DFT results

SrCuTeF (P4/nmm) by r2SCAN shifted to the HSE06 gap → theoretical offset of the absorption onset above the band gap 0.38 eV, photon energy at which the direct absorption coefficient reaches 10 μm⁻¹ 3.43 eV, α_dir(589 nm) 0.00 per μm, ideal solar cell efficiency for a 0.5 μm thick absorber with direct absorption only 5.5 %
F5 Hg1 Sr1 (C2/c) by r2SCAN shifted to the HSE06 gap → theoretical offset of the absorption onset above the band gap 0.24 eV, photon energy at which the direct absorption coefficient reaches 10 μm⁻¹ 1.59 eV, α_dir(589 nm) 11 per μm, ideal solar cell efficiency for a 0.5 μm thick absorber with direct absorption only 23.6 %
F1 O5 V3 (Pm) by r2SCAN+U shifted to the HSE06 gap → theoretical offset of the absorption onset above the band gap 0.20 eV, photon energy at which the direct absorption coefficient reaches 10 μm⁻¹ 1.17 eV, α_dir(589 nm) 23 per μm, ideal solar cell efficiency for a 0.5 μm thick absorber with direct absorption only 24.8 %
Cu1 Na1 Np1 Se3 (Cmcm) by r2SCAN shifted to the HSE06 gap → theoretical offset of the absorption onset above the band gap 0.14 eV, photon energy at which the direct absorption coefficient reaches 10 μm⁻¹ 2.18 eV, α_dir(589 nm) 6.0 per μm, ideal solar cell efficiency for a 0.5 μm thick absorber with direct absorption only 23.1 %
K2 O6 U1 W1 (I4/mmm) by r2SCAN+U shifted to the HSE06 gap → theoretical offset of the absorption onset above the band gap 0.17 eV, photon energy at which the direct absorption coefficient reaches 10 μm⁻¹ 2.03 eV, α_dir(589 nm) 14 per μm, ideal solar cell efficiency for a 0.5 μm thick absorber with direct absorption only 26.6 %
Cl7 Mo3 Se1 (P3m1) by r2SCAN+U+rVV10 shifted to the HSE06 gap → theoretical offset of the absorption onset above the band gap 0.07 eV, photon energy at which the direct absorption coefficient reaches 10 μm⁻¹ 3.09 eV, α_dir(589 nm) 0.00 per μm, ideal solar cell efficiency for a 0.5 μm thick absorber with direct absorption only 12.7 %
Bi3CmS6 (P21/m) by r2SCAN+rVV10 shifted to the HSE06 gap → theoretical offset of the absorption onset above the band gap 0.30 eV, photon energy at which the direct absorption coefficient reaches 10 μm⁻¹ 2.68 eV, α_dir(589 nm) 0.38 per μm, ideal solar cell efficiency for a 0.5 μm thick absorber with direct absorption only 16.4 %
C24H18N6 (P-1) by r2SCAN+rVV10 shifted to the HSE06 gap → theoretical offset of the absorption onset above the band gap 0.04 eV, photon energy at which the direct absorption coefficient reaches 10 μm⁻¹ 0.58 eV, ideal solar cell efficiency for a 0.5 μm thick absorber with direct absorption only 12.4 %